Calculated properties

compound	space group	system	theory	remark	atomic volume [Å3/atom]
orthorhombic BiGa3O6	Pbcm	-	r²SCAN+rVV10	-	10.8
cubic S3W	Pm-3m	-0.5% uniaxial strain along [111]	TM	doubtful: the k-mesh, or the interpolation on it, may be too coarse	25.3
orthorhombic CsHO	Cmc21	-	RPBE	-	27.9
rhombohedral La3LuO14Zr4	R-3m	-	DFT-r2SCAN	-	14.0